Computed values

AgCaBr4 (I4/mcm)
functional: r²SCAN
formation energy: -1.38 eV/atom

HfY2Si (Pbcm)
functional: r²SCAN
density: 6.33 g/cm³
energy above competing phases: 64 meV/atom
cohesive energy: 5.31 eV/atom
states at Fermi level: 0.71 per eV per atom

CoAuS2 (R-3m)
functional: PBEsol+DMFT
largest lasting moment of a d shell in the paramagnet: 0.032 μB
largest instantaneous moment of a d shell: 1.259 μB

CaSrBa2Li4P4 (C2/m)
functional: r²SCAN
volume: 23.0 Å³/atom

BaGa2SiS6 (P1), at 600 K
functional: r²SCAN
frequency below which heat is carried (50%): 34 cm-1
frequency below which heat is carried (90%): 181 cm-1

Ga2TeSe2 (I4_1md), (101) facet, a half layer of Ga termination above Te, from the bulk band edges
functional: r2SCAN+rVV10
surface ionization energy: 5.73 eV

CuPdSr2As2 (P-6m2)
functional: r2SCAN+rVV10
density of states within about 0.2 eV of the Fermi level: 0.229 states/eV per atom

Sc2MgSe4 (I-42d)
functional: r²SCAN
nearest neighbours (Mg–Se): 2.60 Å
nearest neighbours (Sc–Se): 2.68 Å

junction between Si0.0625Ge0.9375 and Si0.9375Sn0.0625 grown on Si(001)
functional: HSE06+SOC
electron barrier from the first layer into the second: -0.384 eV
hole barrier from the first layer into the second: 0.732 eV
computed first layer's gap: 0.498 eV
computed second layer's gap: 0.846 eV

ZnPtLaCa (Amm2)
functional: PBEsol+SOC
superconducting temperature at other mu star (0.10): 1.7 K
superconducting temperature at other mu star (0.16): 0.66 K

BiAsSe3 (P21/m)
functional: r2SCAN+rVV10
electron density of states mass: 0.45 m_e
effective density of conduction states at 300 K: 7.5e+18 per cm³
distance to the next conduction band: 0.13 eV
hole mass: 0.66 m_e
hole density of states mass: 1.3 m_e
effective density of valence states at 300 K: 3.6e+19 per cm³

Sn4Pt4Y3 (Immm)
functional: r²SCAN
nearest neighbours (Pt–Sn): 2.62 Å
nearest neighbours (Y–Pt): 3.06 Å

C18H3BF12 (Aea2)
functional: r2SCAN+rVV10
energy above hull: 436 meV/atom
cohesive energy: 5.45 eV/atom
density: 1.99 g/cm³

DyPS4 (I4_1/acd), As at the S position (As_S), Wyckoff site 32g, x = 0.09, y = 0.11, z = 0.0
functional: r2SCAN with HSE06 band edges
remark: further charges may be stable
emission width at 300 K (electron capture at charge 0): 0.55 eV

Mg3B6C8 (P2_1)
functional: r²SCAN
volume: 9.6 Å³/atom

amorphous Nb0.58Si0.35Ti0.07O2.29
functional: r2SCAN+rVV10
remark: a learned potential made the glass
Cahill-Pohl minimum thermal conductivity at 300 K: 0.83 W/(m K)
Cahill-Pohl minimum thermal conductivity at high temperature: 0.90 W/(m K)
longitudinal speed of sound: 4.55 km/s
transverse speed of sound: 2.68 km/s

RuTa2Te4 (P-1)
functional: HSE06
computed band gap: 0.00 eV

SnZnMg2F8 (Cmmm)
functional: HSE06
computed least direct gap: 5.06 eV
computed band gap with spin-orbit coupling: 4.77 eV
computed least direct gap with spin-orbit coupling: 5.02 eV

Te2SO7 (Pmn2_1), Te vacancy (V_Te)
functional: r2SCAN+rVV10 with HSE06 band edges
remark: From another starting structure this defect rearranged the whole cell, so a lower form exists, its energies are upper limits, and its levels may be wrong
unpaired electrons (charge +2): 0.00
unpaired electrons (charge +1): 1
unpaired electrons (charge -1): 1
unpaired electrons (charge -2): 0.00
unpaired electrons (charge -4): 0.00

RbOs2O8 (P-1)
functional: r2SCAN+rVV10
sizes of spin moments (with spin-orbit coupling, Os): 0.15 μB
net spin moment (with spin-orbit coupling): 0.97 μB per formula unit

MnSi2Bi (P-1)
functional: r2SCAN+rVV10
formation energy: -0.09 eV/atom

Sr2Te5F2 (Cmcm)
functional: r²SCAN
least plasma energy over polarisations: 0.04 eV
ratio of the second-greatest to the greatest of the three principal plasma energies: 0.97
share of sunlight that a flat surface absorbs: 32 %
transmittance of daylight through a film 10 nm thick: 74 %
plasmonic quality −ε1/ε2 at 633 nm: 8.27
reflectance at 633 nm: 69 %

Ta8CN7 (Fm-3m)
functional: r²SCAN
elastic constant (C11): 706 GPa
elastic constant (C12): 162 GPa
elastic constant (C44): 80.4 GPa

h-BN, N-vacancy pair (N_B–V_B)
functional: HSE06
remark: the host may rearrange around N_B–v_B(-3); N_B–v_B(-3) may not be converged
net spin moment (charge -3): 0 μB